DFT results

[r2SCAN meta-GGA] ordered Cd₀.₈Zn₀.₂Te (R3m): λ (r2SCAN, 0.1 holes/atom) = 0.26, logarithmic average phonon frequency ω_log at 0.1 holes per atom in r2SCAN = 5.2 meV, r2SCAN superconducting transition temperature from anisotropic theory with 0.1 holes per atom = 0.0 K, r2SCAN superconducting transition temperature at a doping of 0.1 holes per atom = 0.0 K
[r2SCAN meta-GGA] Al4Sb3As (P-43m): λ (r2SCAN, 0.1 holes/atom) = 0.44, logarithmic average phonon frequency ω_log at 0.1 holes per atom in r2SCAN = 14.0 meV, r2SCAN superconducting transition temperature from anisotropic theory with 0.1 holes per atom = 0.8 K, r2SCAN superconducting transition temperature at a doping of 0.1 holes per atom = 0.8 K